formula  symmetry  system  functional  remark  result  experiment
SiSe2  P3_221  -  LDA  -  hole conductivity effective mass (directional harmonic mean) 0.716 m_0  -
rhombohedral Sb  -  ε_biax = -1% in the (0001) plane  PBE  doubtful: the k-mesh, or the interpolation on it, may be too coarse  D(E) averaged from about 0.2 eV below to about 0.2 eV above EF 0.092 states/eV per atom  -
LiMgH2(BH4)  P-42m  -  r²SCAN  -  theoretical minimum vertical gap between the valence and conduction bands 3.37 eV  -
B2 TiRu  Pm-3m  ε_biax = +0.5% in the (001) plane  MACE-MPA-0 (machine-learned potential)  -  elastic strain energy 1.047 meV atom⁻¹; avg. in-plane stress (+ = tension) 2.291 GPa  -
NbSiAs  P4/nmm  P = 6 GPa  PBEsol  -  D(E) averaged from about 0.2 eV below to about 0.2 eV above EF 0.185 states/eV per atom; orientationally averaged unscreened plasma frequency 2.281 eV; Drude plasma frequency for light polarized in the basal plane 2.269 eV; Drude plasma energy ħω_p along the c axis 2.304 eV; direction-averaged ρλ 41.62 10⁻¹⁶ Ω m²; ρ0λ within the basal plane 41.30 10⁻¹⁶ Ω m²  -
GdCdAlTiO6  P21  -  r²SCAN+U  -  ρ 6.82 g/cm3; energy above the convex hull of competing phases 3 meV atom⁻¹  -
Li2HfS3  Immm  -  rev-vdW-DF2  -  net magnetic moment μ 0.0 μB/atom  -
LiNb2Se4  R-3m  -  anisotropic Eliashberg theory in PBEsol  -  Tc (aniso. Eliashberg) 2.8 K  -
Hf3TaIr2Ge2  Amm2  -  PBE  -  enthalpy of formation -0.6 eV per atom  -
AuCu3-type YIn3  Pm-3m  -  PBEsol  -  bulk modulus B 63 GPa  -
Sc4MgCo6Ge6  Im-3m  -  r²SCAN  -  ρ 6.46 g/cm3; energy above the convex hull of competing phases 54 meV atom⁻¹; energy of cohesion 4.58 eV per atom; Fermi-level density of states 0.31 per eV per atom  -
Ti2WRu3  P4/mmm  -  PBEsol  -  single-crystal elastic constant C33 389.0 GPa; single-crystal elastic constant C44 114.2 GPa; orientationally averaged unscreened plasma frequency 4.885 eV; Drude plasma frequency for light polarized in the basal plane 5.266 eV; Drude plasma energy ħω_p along the c axis 4.015 eV; direction-averaged ρλ 9.888 10⁻¹⁶ Ω m²  -
SnWO4  Cmcm  -  r²SCAN+U  -  net magnetic moment μ 0.0 μB/atom  -
NiAgIn2  Fm-3m  -  PBEsol  -  average distance from each atom to its closest neighbor 2.813 Å; cell parameter a 6.497 Å; average distance from the In site to its 12 nearest neighbors 2.959 Å  -
hexagonal La2O3  -  -  PET-OMAD-S (machine-learned potential)  doubtful: it relaxed to a cell whose proportions differ from the given one's by over 8%  Hill shear modulus 94.08 GPa; E_Hill 233.0 GPa; single-crystal elastic constant C11 346.3 GPa; single-crystal elastic constant C12 69.09 GPa; single-crystal elastic constant C13 91.69 GPa; single-crystal elastic constant C33 184.6 GPa  -
Li2Sr3SnSb4  I-42d  -  r²SCAN  -  enthalpy of formation -0.8 eV per atom  -
ordered KI1.5Br0.5  C2/m  -  r²SCAN+rVV10  without LO-TO splitting  maximum zone-center phonon frequency (no LO-TO splitting) 153 cm^-1  -
PdIr3Co12  P-6m2  -  SevenNet-l3i5 (machine-learned potential)  -  Hill shear modulus 74.62 GPa; E_Hill 200.2 GPa; single-crystal elastic constant C11 326.5 GPa; single-crystal elastic constant C12 194.6 GPa; single-crystal elastic constant C13 118.8 GPa; single-crystal elastic constant C33 380.2 GPa  -
BeTe  F-43m  +1.5% biaxial strain in the (001) plane  PBE  -  ε∞ (isotropic average) 7.512; polarization-averaged long-wavelength refractive index 2.741; birefringence (ne − no) -0.034  unstrained BeTe (F-43m): refractive index 2.65 (at 589 nm); unstrained BeTe (zinc blende, F-43m): electronic permittivity 7 (298 K, infrared reflection)
SrCu2As2  I4/mmm  -  PBEsol  without LO-TO splitting  maximum zone-center phonon frequency (no LO-TO splitting) 196 cm^-1  -
Fe3Co4Ge  Im-3m  transition: Curie  PBE force theorem, Monte Carlo  -  Curie temperature TC from force-theorem exchange parameters 1304 K  -
YU2S2  P-3m1  -  r²SCAN  -  cell volume per atom 21 Å^3/atom  -
Cs2CuBeF6  R-3m  -  r²SCAN  -  theoretical band gap 2.0 eV  -
Hf3Zr2TiN6  Cm  under uniaxial strain of +0.5% in the [100] direction  PBE  -  cell parameter a 14.03 Å; lattice parameter b 3.188 Å; c-axis length 6.381 Å; ρ 10.16 g/cm3; average distance from each atom to its closest neighbor 2.227 Å; minimum first-shell distance around Ti 2.198 Å  -
Si2P4O3F2  P2_1  -  r²SCAN+rVV10 with independent particles and HSE06's gap, where absorption reaches 1 per μm  by direct transitions alone, 0.05 eV above the indirect gap  threshold energy hν for an absorption coefficient of 1 per micron 1.24 eV  -
ordered Ga0.5Al0.5N  R3m  (0001) in-plane biaxial strain of +1.6%, no out-of-plane cell relaxation  PBE0@PBE  -  theoretical band gap 4.4 eV  -
Mg7HgTa4O18  P3  gap: G0W0  the Bethe-Salpeter equation (on r²SCAN's bands)  -  BSE-calculated electron–hole binding energy of the lowest-lying spin-singlet exciton 1.018 eV; E(first bright exciton) − E(S1) 0.000 meV; energy of the first non-dark singlet exciton relative to the lowest singlet 0.000 meV; ΔEST 329.8 meV  -
ordered Cs0.2Rb0.8Au  I4/m  -  PBE  -  enthalpy of formation -0.3 eV per atom  -
LiPt2Hg  P4/mmm  -  PBEsol  -  enthalpy of formation -0.3 eV per atom  -
Ni2ScRuO6  R3  -  r²SCAN+U  -  enthalpy of formation -1.9 eV per atom  -
ordered Ga0.5In0.5N  R-3m  -  r²SCAN  -  CBM effective mass 0.26 m_0  -
Te  I4/mmm  -  r²SCAN+rVV10  -  ρ 6.80 g/cm3; energy of cohesion 2.36 eV per atom; Fermi-level density of states 0.683 per eV per atom  Te (P3121): cohesive energy 2.04 eV per atom (heat of atomisation); Te (rhombic): density 6.24 g/cm³ (293 K)